tetragonal As<sub>4</sub>GaSiZn<sub>2</sub> (No. 121) was studied in r²SCAN, where its imaginary part of the dielectric constant due to interband transitions at 0.5 eV equals 19, its imaginary part of the dielectric constant due to interband transitions at 0.75 eV equals 6.9, its imaginary part of the dielectric constant due to interband transitions at 1 eV equals 4.7, its imaginary part of the dielectric constant due to interband transitions at 1.25 eV equals 4.0, its imaginary part of the dielectric constant due to interband transitions at 1.5 eV equals 3.4 and its imaginary part of the dielectric constant due to interband transitions at 2 eV equals 1.5.

hexagonal RhZn<sub>15</sub> (No. 187) was studied in r²SCAN, where its imaginary part of the dielectric constant due to interband transitions at 0.5 eV equals 138, its imaginary part of the dielectric constant due to interband transitions at 0.75 eV equals 63, its imaginary part of the dielectric constant due to interband transitions at 1 eV equals 33, its imaginary part of the dielectric constant due to interband transitions at 1.25 eV equals 24, its imaginary part of the dielectric constant due to interband transitions at 1.5 eV equals 27 and its imaginary part of the dielectric constant due to interband transitions at 2 eV equals 30.

Within r²SCAN, DyNiAl (P-62m) is found to have an imaginary part of the dielectric constant due to interband transitions at 0.5 eV of 54, an imaginary part of the dielectric constant due to interband transitions at 0.75 eV of 45, an imaginary part of the dielectric constant due to interband transitions at 1 eV of 37, an imaginary part of the dielectric constant due to interband transitions at 1.25 eV of 24, an imaginary part of the dielectric constant due to interband transitions at 1.5 eV of 15 and an imaginary part of the dielectric constant due to interband transitions at 2 eV of 21.

rhombohedral Bi<sub>2</sub>Sn<sub>3</sub>Te<sub>6</sub> (No. 160) was studied in r²SCAN+rVV10, where its imaginary part of the dielectric constant due to interband transitions at 0.5 eV equals 33, its imaginary part of the dielectric constant due to interband transitions at 0.75 eV equals 29, its imaginary part of the dielectric constant due to interband transitions at 1 eV equals 40, its imaginary part of the dielectric constant due to interband transitions at 1.25 eV equals 31, its imaginary part of the dielectric constant due to interband transitions at 1.5 eV equals 34 and its imaginary part of the dielectric constant due to interband transitions at 2 eV equals 33.

ScPdCuSi2 (I-4m2) was studied in r²SCAN, where its imaginary part of the dielectric constant due to interband transitions at 3 eV equals 11 and its imaginary part of the dielectric constant due to interband transitions at 5 eV equals 9.7.

tetragonal Co<sub>2</sub>Hf<sub>5</sub>PdZr<sub>2</sub> (No. 127) was studied in r²SCAN, where its imaginary part of the dielectric constant due to interband transitions at 0.5 eV equals 94, its imaginary part of the dielectric constant due to interband transitions at 0.75 eV equals 52, its imaginary part of the dielectric constant due to interband transitions at 1 eV equals 36, its imaginary part of the dielectric constant due to interband transitions at 1.25 eV equals 24, its imaginary part of the dielectric constant due to interband transitions at 1.5 eV equals 18 and its imaginary part of the dielectric constant due to interband transitions at 2 eV equals 21.

HfNb (P21/m) was studied in r²SCAN, where its imaginary part of the dielectric constant due to interband transitions at 3 eV equals 15 and its imaginary part of the dielectric constant due to interband transitions at 5 eV equals 12.

tetragonal As<sub>3</sub>Cu<sub>4</sub>GeSr<sub>2</sub> (No. 115) was studied in r²SCAN, where its imaginary part of the dielectric constant due to interband transitions at 0.5 eV equals 80, its imaginary part of the dielectric constant due to interband transitions at 0.75 eV equals 32, its imaginary part of the dielectric constant due to interband transitions at 1 eV equals 23, its imaginary part of the dielectric constant due to interband transitions at 1.25 eV equals 14, its imaginary part of the dielectric constant due to interband transitions at 1.5 eV equals 7.1 and its imaginary part of the dielectric constant due to interband transitions at 2 eV equals 4.9.

Within r²SCAN, hexagonal GaSe<sub>2</sub>Ta (No. 187) is found to have an imaginary part of the dielectric constant due to interband transitions at 3 eV of 8.8 and an imaginary part of the dielectric constant due to interband transitions at 5 eV of 10.

Within r²SCAN+rVV10, cubic AsBaPt is found to have an imaginary part of the dielectric constant due to interband transitions at 3 eV of 11 and an imaginary part of the dielectric constant due to interband transitions at 5 eV of 5.7.

Within r²SCAN, monoclinic As<sub>3</sub>S<sub>4</sub>Y<sub>8</sub> (No. 12) is found to have an imaginary part of the dielectric constant due to interband transitions at 0.5 eV of 45, an imaginary part of the dielectric constant due to interband transitions at 0.75 eV of 39, an imaginary part of the dielectric constant due to interband transitions at 1 eV of 21, an imaginary part of the dielectric constant due to interband transitions at 1.25 eV of 15, an imaginary part of the dielectric constant due to interband transitions at 1.5 eV of 9.8 and an imaginary part of the dielectric constant due to interband transitions at 2 eV of 4.2.

orthorhombic Ag<sub>2</sub>AlAu<sub>4</sub> (No. 65) was studied in r²SCAN, where its imaginary part of the dielectric constant due to interband transitions at 0.5 eV equals 84, its imaginary part of the dielectric constant due to interband transitions at 0.75 eV equals 53, its imaginary part of the dielectric constant due to interband transitions at 1 eV equals 45, its imaginary part of the dielectric constant due to interband transitions at 1.25 eV equals 34, its imaginary part of the dielectric constant due to interband transitions at 1.5 eV equals 21 and its imaginary part of the dielectric constant due to interband transitions at 2 eV equals 12.

YPd5Ga2 (I4/mmm) was studied in r²SCAN, where its imaginary part of the dielectric constant due to interband transitions at 3 eV equals 18 and its imaginary part of the dielectric constant due to interband transitions at 5 eV equals 8.1.

Within r²SCAN, monoclinic GaSiSr<sub>2</sub> (No. 11) is found to have an imaginary part of the dielectric constant due to interband transitions at 3 eV of 11 and an imaginary part of the dielectric constant due to interband transitions at 5 eV of 6.5.

rhombohedral HoMo<sub>6</sub>S<sub>8</sub> (No. 148) was studied in r²SCAN, where its imaginary part of the dielectric constant due to interband transitions at 3 eV equals 14 and its imaginary part of the dielectric constant due to interband transitions at 5 eV equals 12.

Within r²SCAN, hexagonal AgAlGa<sub>3</sub> (No. 186) is found to have an imaginary part of the dielectric constant due to interband transitions at 0.5 eV of 189, an imaginary part of the dielectric constant due to interband transitions at 0.75 eV of 190, an imaginary part of the dielectric constant due to interband transitions at 1 eV of 103, an imaginary part of the dielectric constant due to interband transitions at 1.25 eV of 64, an imaginary part of the dielectric constant due to interband transitions at 1.5 eV of 41 and an imaginary part of the dielectric constant due to interband transitions at 2 eV of 21.